First-principles data

Lu1 P1 S1 Zn1 (space group P63mc, #186)
functional: r2SCAN with spin-orbit coupling
overall proportion of CBM spin polarization along one axis from r2SCAN: 50 %
valley splitting at the valence band maximum (r2SCAN): 0.000 meV